Ag₆UF₁₂ (space group R3̄) by r2SCAN -> energy above hull 48 meV/atom, cohesive energy 3.74 eV/atom, states at Fermi level 0.36 per eV per atom, unenhanced Sommerfeld coefficient 16.1 mJ/(mol K²), density 5.97 g/cm³, formation energy with spin-orbit coupling -1.999 eV/atom
Zr₂Al₄C₅ (space group R3̄m) by r²SCAN, quasi-harmonic to first order, at constant pressure, with the electrons' part, if any -> heat capacity at constant pressure at 300 K by r2SCAN 196 J/(mol K)